TiSnS₂ in R3̄m by r²SCAN -> states at Fermi level with spin-orbit coupling 0.57 per eV per atom
Mg₂VO₃ in Immm by r2SCAN+U -> shear modulus 126 GPa, Young's modulus 305 GPa, Poisson ratio 0.21, density 4.27 g/cm³, hydrostatic bulk modulus 173 GPa, universal anisotropy index 0.03